{"formula": "SnAsSe3", "case": "freestanding sheet", "xc": "DFT (r2SCAN)", "mean density of states in a window of roughly ±0.2 eV centred on E_F [states/eV per atom]": 0.486}
{"formula": "In2Ag2SeS3", "sg": "C2", "xc": "r2SCAN with spin–orbit coupling", "remark": "The undoped crystal's own electrons and holes change the coefficient by 10 μV/K or more up to 10¹⁹ per cm³ at 900 K, and the second set's often at heavier doping and lower temperature too. Those values hang on the gap, and on giving electrons and holes the same relaxation time. r2SCAN usually makes a gap too narrow. HSE06 gives these bands a gap of 1.36 eV", "Seebeck coefficient along the most conductive principal axis at 600 K without doping [μV/K]": -421, "Seebeck coefficient along the most conductive principal axis at 900 K without doping [μV/K]": -306, "intrinsic S at T = 600 K along the principal axis with the second-largest σ [μV/K]": -481, "intrinsic S at T = 900 K along the principal axis with the second-largest σ [μV/K]": -324, "Seebeck coeff. (intrinsic, 3rd most conductive direction, 600 K) [μV/K]": -490, "Seebeck coeff. (intrinsic, 3rd most conductive direction, 900 K) [μV/K]": -326}
{"formula": "Al3N2As", "sg": "R32", "xc": "r2SCAN+rVV10", "mass density [g/cc]": 2.542, "mean NN distance [Å]": 1.893, "lattice constant a [Å]": 5.453, "first-shell ⟨d⟩ at the Al site [Å]": 1.804}
{"formula": "Mg2NiZn3", "sg": "R-3m", "xc": "DFT (r2SCAN)", "lightness (L*)": 84, "CIELAB a* (+ red, − green)": -3, "yellowness (b*)": 0.00, "C*": 3}
{"formula": "HgCdBe2Se4", "sg": "I-4", "xc": "WC", "computed minimum direct energy gap [eV]": 1.295}
{"formula": "Zn4HfSc5", "sg": "P4/mmm", "xc": "DFT (r2SCAN)", "shear modulus of elasticity [GPa]": 52.4, "Young modulus [GPa]": 130, "Poisson coefficient": 0.24, "mass density [g/cc]": 5.68, "bulk modulus −V(∂P/∂V) [GPa]": 82.1, "universal anisotropy index (5G_V/G_R + K_V/K_R − 6)": 1.0}
{"formula": "C14H10N6S4Zn", "sg": "P21212", "case": "Si_{N} defect, site 4c at 0.17 0.29 0.94, in equilibrium with the phases into which the crystal would decompose", "xc": "r2SCAN+rVV10 with HSE06 band edges", "remark": "further charges may be stable", "formation energy with the Fermi level at midgap [eV]": 4.43}
{"formula": "ScZr3N4", "sg": "Pm-3m", "case": "neutral N vacancy, N-rich", "xc": "DFT (r2SCAN)", "defect formation energy [eV]": 3.70}
{"formula": "CsAt2F", "sg": "P4/mmm", "xc": "r2SCAN+rVV10", "splitting of the top two valence bands [eV]": 0.84}
{"formula": "Zn6Ti5Mg", "sg": "Immm", "xc": "DFT (r2SCAN)", "remark": "metallic, and in good metals electrons carry most of the heat", "Pugh's ductility index (B/G)": 1.86, "v_l [km s⁻¹]": 5.53, "transverse wave speed c_T [km s⁻¹]": 3.10, "average sound velocity [km s⁻¹]": 3.45, "Debye temperature T_D [K]": 411, "minimum lattice thermal conductivity κ_min [W/m·K]": 1.0}
{"formula": "Cr2AsTe6", "sg": "P-31m", "case": "on the lattice of Cr2SbTe6", "xc": "r2SCAN+rVV10", "mean density of states in a window of roughly ±0.2 eV centred on E_F [states/eV per atom]": 0.556, "spin polarization ratio near the Fermi energy [%]": 0.82, "maximum spin magnetic moment on a single atom [μB]": 3.104}
{"formula": "Ba2PrSbO6", "sg": "Fm-3m", "case": "holes", "xc": "r2SCAN with spin–orbit coupling", "Seebeck coefficient (1e+18 cm⁻³ doping, 600 K) [μV/K]": 831, "Seebeck coefficient (1e+19 cm⁻³ doping, 600 K) [μV/K]": 633, "Seebeck coefficient (1e+20 cm⁻³ doping, 600 K) [μV/K]": 435, "Seebeck coefficient (1e+21 cm⁻³ doping, 600 K) [μV/K]": 238}
{"formula": "LaBa2SbO6", "sg": "C2/m", "case": "Bi_{Sb} defect, 1 in 4", "xc": "hybrid DFT (HSE06)", "remark": "doubtful: it includes the strain energy of another functional's geometry", "substitution energy E_sub [eV]": 2.84}
{"formula": "ordered Mg0.75Zn0.25S", "sg": "P-43m", "case": "conduction-band electrons", "xc": "r2SCAN with spin–orbit coupling", "Seebeck coefficient (1e+18 cm⁻³ doping, 300 K) [μV/K]": -324, "Seebeck coefficient (1e+19 cm⁻³ doping, 300 K) [μV/K]": -144, "Seebeck coefficient (1e+20 cm⁻³ doping, 300 K) [μV/K]": -39}
{"formula": "VScTlCl6", "sg": "P-31c", "xc": "r2SCAN with spin–orbit coupling", "m_L(V) with spins along the c direction [μB]": -0.026, "V orbital moment for magnetization along [1 −1 0] [μB]": -0.026}
{"formula": "InNi7As2", "sg": "I4/mmm", "xc": "DFT (r2SCAN)", "ε″ (interband, 3 eV)": 9.6, "ε″ (interband, 5 eV)": 5.7}
{"formula": "VF3", "sg": "C2/c", "xc": "r2SCAN+U shifted to the HSE06 gap", "589 nm index of refraction with vibration direction approximately normal to (100)": 1.59, "index of refraction for b-polarized light (589 nm)": 1.67, "refractive index at 589 nm at 4° to the c axis": 1.70, "experiment": "VF3 (R-3c): refractive index = 1.536 (at 589 nm, in the basal plane)"}
{"formula": "BaLaCu10", "sg": "Pmmm", "xc": "DFT (r2SCAN)", "closest Cu–Cu contact distance [Å]": 2.48, "shortest La–Cu bond length [Å]": 2.99, "shortest Ba–Cu bond length [Å]": 3.08}
{"formula": "ordered Bi2Se0.5S2.5", "sg": "C2/m", "xc": "r2SCAN+rVV10", "elastic stiffness C11 [GPa]": 83.5, "elastic stiffness C12 [GPa]": 17.8, "elastic stiffness C13 [GPa]": 17.8, "elastic stiffness C22 [GPa]": 93.7, "elastic stiffness C23 [GPa]": 32.2, "elastic stiffness C33 [GPa]": 45.8}
{"formula": "NaAl(CO3)(OH)2", "sg": "Imma", "xc": "DFT (r2SCAN)", "elastic stiffness C11 [GPa]": 197, "elastic stiffness C12 [GPa]": 19.7, "elastic stiffness C13 [GPa]": 26.9, "elastic stiffness C22 [GPa]": 73.5, "elastic stiffness C23 [GPa]": 53.8, "elastic stiffness C33 [GPa]": 105}
{"formula": "MgP2O6", "sg": "C2/c", "case": "F_{O} defect, site 8f at 0.03 0.38 0.4", "xc": "DD-RSH-CAM", "transition level ε(1+/1-) measured from the VBM [eV]": 7.19, "transition level ε(1+/1-) measured down from the CBM [eV]": 3.51}
{"formula": "EuThF6", "sg": "Cmme", "xc": "r2SCAN+U", "site-averaged Eu spin moment (incl. induced contributions) [μB]": 6.99}
{"formula": "In2Ca2S5", "case": "freestanding sheet", "xc": "HSE12", "remark": "doubtful: the run may have ended in a false, metastable or unconverged electronic or spin state", "ionisation energy [eV]": 6.39}
{"formula": "HgCdMgTe3", "sg": "Cm", "xc": "DFT-PBEsol", "electron effective mass m* [m₀]": 0.07}
{"formula": "ZnAu6Sr2Si", "sg": "R-3m", "xc": "DFT (r2SCAN)", "hyperbolic bandwidth [eV]": 0.00, "average interband dielectric loss factor ε″ over the 800–2500 nm band": 30}
{"formula": "CaPb2NAs", "sg": "P4/mmm", "xc": "TASK", "mean density of states in a window of roughly ±0.2 eV centred on E_F [states/eV per atom]": 0.302}
{"formula": "Mo2ScO7F", "sg": "P2/c", "case": "at 300 K", "xc": "DFT (r2SCAN)", "lattice thermal conductivity (κ_l) along [100] [W/m·K]": 5.7, "phonon thermal conductivity along b [W/m·K]": 4.2, "lattice thermal conductivity along the c axis [W/m·K]": 5.4}
{"formula": "CuCsS", "sg": "Cmcm", "xc": "DFT (r2SCAN)", "lattice constant a [Å]": 5.347, "unit cell dimension b [Å]": 14.92, "lattice parameter c [Å]": 5.080}
{"formula": "BiCa4S2", "sg": "Cmcm", "xc": "r2SCAN+rVV10 shifted to the HSE06 gap", "computed absorption edge offset above E_g [eV]": 0.23, "lowest photon energy with direct absorption coefficient α_dir ≥ 10 μm⁻¹ [eV]": 1.18, "α_dir(589 nm) [per μm]": 9.1, "ideal solar cell efficiency η (thickness L = 0.5 μm, direct absorption) [%]": 18.0}
{"formula": "Ho2EuS4", "sg": "Pnma", "xc": "DFT (r2SCAN)", "formation enthalpy [eV per atom]": -2.45}
{"formula": "ZnZrNb2O8", "sg": "P2", "case": "Nb vacancy, site 1d at 0.5 0.89 0.5", "xc": "r2SCAN with HSE06 band edges", "remark": "further charges may be stable", "ZPL (h⁺ capture at q = -2) [eV]": 2.64, "lattice relaxation energy for hole capture by the -2 charge state [eV]": 1.75, "peak photon energy emitted if hole capture by the -2 charge state is radiative [eV]": 0.90, "emission linewidth at 300 K for hole capture by the -2 charge state [eV]": 0.75}
{"formula": "PF5", "sg": "P63/mmc", "case": "at 1 GPa", "xc": "HSE06+BSE", "exciton binding energy (lowest direct state) [eV]": 3.658, "lowest optically allowed excitonic transition energy [eV]": 7.384, "BSE refractive index at 589 nm": 1.405}